Simulation summary

DFT-PBEsol run on CaPdH2 (No. 123) finished: ξ_clean = 4704 nm, electron–phonon coupling constant times mean square phonon energy = 1896 meV², clean-limit London penetration depth = 38 nm, ω_ln = 37.1 meV